Simulation summary

According to HSE06 + spin-orbit coupling, the Ga0.375In0.625As–Ga0.5625In0.4375As heterointerface on InP(001) has a barrier height for electrons going from Ga0.375In0.625As to Ga0.5625In0.4375As of 0.081 eV, a barrier height for holes going from Ga0.375In0.625As to Ga0.5625In0.4375As of 0.010 eV, a calculated band gap Eg of Ga0.375In0.625As of 0.536 eV and a calculated band gap Eg of Ga0.5625In0.4375As of 0.627 eV. According to HSE06 + spin-orbit coupling, the Al0.875Ga0.125As0.5625P0.4375–Al0.375In0.625P heterointerface on GaAs(110) has a barrier height for electrons going from Al0.875Ga0.125As0.5625P0.4375 to Al0.375In0.625P of 0.117 eV, a barrier height for holes going from Al0.875Ga0.125As0.5625P0.4375 to Al0.375In0.625P of -0.021 eV, a calculated band gap Eg of Al0.875Ga0.125As0.5625P0.4375 of 1.983 eV and a calculated band gap Eg of Al0.375In0.625P of 2.078 eV. At the HSE06 + spin-orbit coupling level, the GaAs–Al0.1875Ga0.8125As0.1875P0.8125 heterointerface on GaAs(001) shows a barrier height for electrons going from GaAs to Al0.1875Ga0.8125As0.1875P0.8125 of 0.0723 eV, a barrier height for holes going from GaAs to Al0.1875Ga0.8125As0.1875P0.8125 of 0.331 eV, a calculated band gap Eg of GaAs of 1.30 eV and a calculated band gap Eg of Al0.1875Ga0.8125As0.1875P0.8125 of 1.71 eV. According to HSE06 + spin-orbit coupling, the Ga0.3125Al0.6875As–In0.1875Al0.5625Ga0.25As heterointerface on GaAs0.5625P0.4375(110) has a barrier height for electrons going from Ga0.3125Al0.6875As to In0.1875Al0.5625Ga0.25As of -0.144 eV, a barrier height for holes going from Ga0.3125Al0.6875As to In0.1875Al0.5625Ga0.25As of -0.175 eV, a calculated band gap Eg of Ga0.3125Al0.6875As of 1.71 eV and a calculated band gap Eg of In0.1875Al0.5625Ga0.25As of 1.39 eV. According to HSE06 + spin-orbit coupling, ZnS0.125Se0.875/ZnSe0.875Te0.125 on ZnSe0.875Te0.125(001) has a barrier height for electrons going from ZnS0.125Se0.875 to ZnSe0.875Te0.125 of 0.008 eV, a barrier height for holes going from ZnS0.125Se0.875 to ZnSe0.875Te0.125 of -0.235 eV, a calculated band gap Eg of ZnS0.125Se0.875 of 2.300 eV and a calculated band gap Eg of ZnSe0.875Te0.125 of 2.073 eV. At the HSE06 + spin-orbit coupling level, the Ga0.1875In0.8125As–Al0.3125In0.6875P heterointerface on InP(001) shows a barrier height for electrons going from Ga0.1875In0.8125As to Al0.3125In0.6875P of 0.842 eV, a barrier height for holes going from Ga0.1875In0.8125As to Al0.3125In0.6875P of 0.571 eV, a calculated band gap Eg of Ga0.1875In0.8125As of 0.421 eV and a calculated band gap Eg of Al0.3125In0.6875P of 1.835 eV. At the a dielectric-dependent hybrid + spin-orbit coupling level, the β-AlGaO3–β-In0.25Al0.75GaO3 heterointerface on β-Ga2O3(010) shows a barrier height for electrons going from β-AlGaO3 to β-In0.25Al0.75GaO3 of -0.549 eV, a calculated band gap Eg of β-AlGaO3 of 6.116 eV and a calculated band gap Eg of β-In0.25Al0.75GaO3 of 5.541 eV. At the HSE06 + spin-orbit coupling level, the Zn0.1875Cd0.125Mg0.6875Se–ZnTe0.5Se0.5 heterointerface on InP(001) shows a barrier height for electrons going from Zn0.1875Cd0.125Mg0.6875Se to ZnTe0.5Se0.5 of 0.166 eV, a barrier height for holes going from Zn0.1875Cd0.125Mg0.6875Se to ZnTe0.5Se0.5 of -1.133 eV, a calculated band gap Eg of Zn0.1875Cd0.125Mg0.6875Se of 2.905 eV and a calculated band gap Eg of ZnTe0.5Se0.5 of 1.938 eV.